DFT results

crystal  space group  system  functional  remark  result
tetragonal spinel lithium zinc niobate  -  neutral Li_Nb, 28-atom cell, from the pure elements  PBE  doubtful: it includes the strain energy of another functional's geometry  E_f 11.03 eV
ZrFeSi  Pnma  -  r2SCAN  -  formation energy -0.70 eV atom⁻¹
Na2NiFeO4  P2/c  -  r2SCAN  the magnetic order is undecided  maximum local magnetic moment 3.88 μB; μ0M 0.00 T; min(E_non-FM) − EFM -20 meV per magnetic atom
Ga4V2Lu  I4/mmm, no. 139  -  r2SCAN  -  density ρ 8.18 g cm⁻³; cohesive energy of the solid 4.07 eV atom⁻¹; DOS(EF) 0.434 per eV per atom
Ti2NbMoCu2  P4mm  -  r2SCAN  -  density ρ 7.62 g cm⁻³; decomposition energy ΔEd (compound minus competing phases) 3 meV atom⁻¹; cohesive energy of the solid 4.99 eV atom⁻¹; DOS(EF) 0.71 per eV per atom
ordered Hf0.5Ti0.5B2  P6/mmm, no. 191  -  r2SCAN  -  cell volume per atom 9.2 Å3/atom
CdNa2F4  I-42d, no. 122  -  r2SCAN  -  density ρ 4.66 g cm⁻³; decomposition energy ΔEd (compound minus competing phases) 23 meV atom⁻¹; cohesive energy of the solid 3.70 eV atom⁻¹
BaAlBO4  F-43m  -  r2SCAN  -  calculated smallest direct gap 4.40 eV